Simulation summary

## TiNbO4 (No. 65)
GGA-PBEsol results
Fermi-level density of states: 0.625 states/eV per atom

## ordered W0.25Mo0.75N (No. 187)
GGA-PBEsol results
Fermi-level density of states: 0.340 states/eV per atom
modulus of rigidity (Hill average): 239.2 GPa
isotropic Young's modulus in the Voigt–Reuss–Hill (VRH) scheme: 594.4 GPa
second-order elastic constant C11: 668.3 GPa
second-order elastic constant C12: 224.6 GPa
second-order elastic constant C13: 220.8 GPa

## Sn4Ge3C (P-43m)
GGA-PBE results
Fermi-level density of states: 0.113 states/eV per atom

## Heusler MgNi2In, +1.5% (001) biaxial strain, out-of-plane dimension fixed
GGA-PBEsol results
Fermi-level density of states: 0.618 states/eV per atom
mean Fermi velocity ⟨v_F⟩: 5.752 10⁵ m/s